First-principles data

TaB (Cmcm), (111) surface, sites: 1; RPA, on RPBE's structures; adsorption energy ΔE_ads of H at the random-phase approximation (RPA) level -0.54 eV